Zn<sub>4</sub>Cu<sub>2</sub>Sr<sub>9</sub>O<sub>14</sub> (C2/m, no. 12), Va<sub>O</sub> defect, 4i Wyckoff site with reduced coordinates (0.08, 0, 0.59) by r2SCAN with HSE06 band edges -> transition level above valence band (+2/+1) 1.79 eV, transition level below conduction band (+2/+1) 1.84 eV, transition level above valence band (+1/0) 2.07 eV, transition level below conduction band (+1/0) 1.56 eV, transition level above valence band (0/-1) 3.38 eV, transition level below conduction band (0/-1) 0.26 eV